Simulation summary

Within HSE, Mg$_{\mathrm{Bi}}$ (site 1 of 2) in monoclinic Bi$_2$Sr$_2$O$_5$ (#11) (sublattice concentration 1/8) is found to have a computed widest gap near the Fermi level of 2.567 eV, a computed gap between filled and empty levels of 0.786 eV, a net spin moment of the cell of 1 μB and a largest spin moment on one atom of 0.441 μB.
Within r2SCAN+U, Ru-1212 (Ru-1212) (#123) is found to have an electrons per atom (filled shells, Ru 4d) of 5.6, a band centre from the valence band top (filled shells, Ru 4d) of -4.82 eV, an electrons per atom (filled shells, O 2p) of 5.1 and a band centre from the valence band top (filled shells, O 2p) of -3.00 eV.